orthorhombic La₂RuC in #71; r²SCAN+rVV10; volume of the unit cell (Z = 2): 209.8 Å³
orthorhombic GeSi₂ in #44; DFT (PBE); volume of the unit cell: 256.8 Å³; number of formula units Z: 4
trigonal LaMgPt₂P₂ in #164; r2SCAN meta-GGA; volume of the unit cell: 113.1 Å³; number of atoms in the cell: 6; volume per atom: 18.85 Å³
triclinic Si₆C₄SnGe in #1; DFT (PBEsol); volume of the unit cell: 162.2 Å³; number of atoms in the cell: 12; volume per atom: 13.52 Å³
rhombohedral GeSb₂Se₄ in #160; r²SCAN+rVV10; volume of the unit cell (hexagonal axes): 544.9 Å³; number of atoms in the cell: 21
β-iron disilicide; PET-OMAD-S (machine-learned potential); volume of the unit cell (48 atoms): 584.5 Å³
tetragonal La₂Ti₂O₅Se in #123; SevenNet-l3i5 (machine-learned potential); volume of the unit cell: 147.1 Å³; number of atoms in the cell: 10
orthorhombic NbCu₃ in #63; r2SCAN meta-GGA; volume of the unit cell (16 atoms): 209.3 Å³
tetragonal HfTi₃Cu₂ in #99; PET-OMat-S (machine-learned potential); volume of the unit cell: 97.39 Å³; number of atoms in the cell: 6
magnetite (ferrosoferric oxide) in #227; DFT (PBE); volume of the unit cell: 593.1 Å³; number of atoms in the cell: 56; volume per atom: 10.59 Å³
monoclinic KBa₂OsO₆ in #14; r2SCAN meta-GGA; volume of the unit cell: 324.6 Å³; number of formula units Z: 2; volume per atom: 16.23 Å³
orthorhombic V₅Cu in #65; HSE06 hybrid DFT; volume of the unit cell: 154.9 Å³; number of atoms in the cell: 12; volume per atom: 12.91 Å³
monoclinic LiCd₄Zn₆InS₁₂ in #10; r²SCAN+rVV10; volume of the unit cell: 1039 Å³; number of formula units Z: 2
orthorhombic Zr₂WSi₆ in #21; DFT (PBEsol); volume of the unit cell (18 atoms): 272.1 Å³
rhombohedral Pd₆Bi in #166; r2SCAN meta-GGA; volume of the unit cell (hexagonal axes): 340.8 Å³; number of atoms in the cell: 21
rhombohedral Sc₂InAlN₄ in #160; DFT (PBEsol); volume of the unit cell (hexagonal axes, 24 atoms): 259.0 Å³
SrAu2 in P6/mmm; OFR2; volume of the unit cell (3 atoms): 74.35 Å³; volume per atom: 24.78 Å³
triclinic K₂SnSe₃ in #2; HSE06 hybrid DFT; volume of the unit cell: 418.7 Å³; number of atoms in the cell: 12
monoclinic ScZr₃C₃Br₂ in #10; r2SCAN meta-GGA; volume of the unit cell (18 atoms): 307.6 Å³; volume per atom: 17.09 Å³
monoclinic Cu₂Au₂TiO₄ in #4; r²SCAN+U; volume of the unit cell (72 atoms): 882.7 Å³
chalcocyanite (copper sulphate); LAK; volume of the unit cell: 275.5 Å³; number of formula units Z: 4; volume per atom: 11.48 Å³
triclinic Mg₄Si₃GeN₈ in #1; r2SCAN meta-GGA; volume of the unit cell: 174.0 Å³; number of formula units Z: 1; volume per atom: 10.87 Å³
rhombohedral Ta₃WO₆ in #146; PET-OMAD-S (machine-learned potential); volume of the unit cell (hexagonal axes): 333.6 Å³; number of formula units Z: 3
Sr3InAlSi2 in Imm2; DFT (PBEsol); volume of the unit cell (Z = 2): 392.4 Å³